According to r2SCAN+rVV10 shifted to the HSE06 gap, InPS₄ (P4̄2c) has a direct absorption onset at α = 1 μm⁻¹ of 3.73 eV, a calculated optical absorption onset relative to E_g of 0.47 eV, a direct absorption onset at α = 10 μm⁻¹ of 4.41 eV, an α_dir(589 nm) of 0.00 per μm and a theoretical maximum power conversion efficiency of a 0.5 μm thick solar cell from direct absorption of 0.5 %.